Computed values

| Compound | Space group | Case | Functional | Formation energy with the Fermi level at midgap [eV] |
|---|---|---|---|---|
| Y2Mo3O12 | P-42_1m | Cl-for-O substitution, 8f position, fractional coordinates 0.04, 0.81, 0.1, synthesis conditions most favouring the defect | r²SCAN with HSE06 band edges | 0.49 |
| MgSeO4 | Pnma | H interstitial defect, in equilibrium with the host's decomposition products | r²SCAN with HSE06 band edges | 1.15 |